Computed values

With r2SCAN+rVV10, we obtain for Pd2RhTe6 [C2/m] a states at the Fermi level per eV per atom of its element (Pd 4d) of 0.37, a states at the Fermi level per eV per atom of its element (Rh 4d) of 0.38, a states at the Fermi level per eV per atom of its element (Te 5s) of 0.042 and a states at the Fermi level per eV per atom of its element (Te 5p) of 0.35.

Calculations on Ti12CuIn3 [P4/mmm] with r²SCAN yield a states at the Fermi level per eV per atom of its element (Ti 3d) of 0.79, a states at the Fermi level per eV per atom of its element (Cu 3d) of 0.17, a states at the Fermi level per eV per atom of its element (In 5s) of 0.011 and a states at the Fermi level per eV per atom of its element (In 5p) of 0.18.

Calculations on Sr₂CuGa₃ [Fmmm, no. 69] with r²SCAN yield a states at the Fermi level per eV per atom of its element (Sr 4d) of 0.29, a states at the Fermi level per eV per atom of its element (Cu 3d) of 0.078, a states at the Fermi level per eV per atom of its element (Ga 4s) of 0.028 and a states at the Fermi level per eV per atom of its element (Ga 4p) of 0.49.

Calculations on Ca₄Ni₂RuC₅ [C2/m, no. 12] with r²SCAN yield a states at the Fermi level per eV per atom of its element (Ca 3d) of 0.20, a states at the Fermi level per eV per atom of its element (Ni 3d) of 0.46, a states at the Fermi level per eV per atom of its element (Ru 4d) of 0.91 and a states at the Fermi level per eV per atom of its element (C 2p) of 0.24.

With r²SCAN, we obtain for HfFe₄P₂ [P4₂/mnm, no. 136] a states at the Fermi level per eV per atom of its element (Hf 5d) of 0.35, a states at the Fermi level per eV per atom of its element (Fe 3d) of 0.74 and a states at the Fermi level per eV per atom of its element (P 3p) of 0.15.

Calculations on LaRh3Ge2 [P6/mmm] with r²SCAN yield a states at the Fermi level per eV per atom of its element (La 5d) of 0.30, a states at the Fermi level per eV per atom of its element (La 4f) of 0.030, a states at the Fermi level per eV per atom of its element (Rh 4d) of 0.20, a states at the Fermi level per eV per atom of its element (Ge 4s) of 0.033 and a states at the Fermi level per eV per atom of its element (Ge 4p) of 0.18.

Calculations on Ir₂ZnIn₂ [C2/c, no. 15] with r²SCAN yield a states at the Fermi level per eV per atom of its element (Ir 5d) of 0.55, a states at the Fermi level per eV per atom of its element (Zn 3d) of 0.018, a states at the Fermi level per eV per atom of its element (In 5s) of 0.051 and a states at the Fermi level per eV per atom of its element (In 5p) of 0.24.

Calculations on Y₅MgAu₄ [P4/mmm, no. 123] with r²SCAN yield a states at the Fermi level per eV per atom of its element (Y 4d) of 0.80 and a states at the Fermi level per eV per atom of its element (Au 5d) of 0.086.